DFT results

RaMnCl₅ in Cc by r²SCAN+U+rVV10 shifted to the HSE06 gap => theoretical onset–gap separation (E_onset − E_gap) 0.08 eV, direct absorption onset at α = 10 μm⁻¹ 2.92 eV, direct absorption coefficient at 589 nm 0.00 per μm, theoretical maximum power conversion efficiency of a 0.5 μm thick solar cell from direct absorption 11.4 %
BaNi₂F₆ in P3̄1m by r²SCAN+U => minimum Ni–F interatomic distance 2.01 angstrom, minimum Ba–F interatomic distance 2.60 angstrom
VCoCd2 in P4/mmm by MACE-MPA-0 (machine-learned potential) => atomic volume 16.4 Å^3/atom
La2MoO6 in I41/acd, (101) surface, ending in O over half a plane of O, La and Mo, from the bulk band edges by r²SCAN => surface electron affinity 3.25 eV